Calculated properties

## VRuGe in No. 164
r2SCAN meta-GGA results
ε_2 at 3 eV excluding the intraband (Drude) term: 22
ε_2 at 5 eV excluding the intraband (Drude) term: 10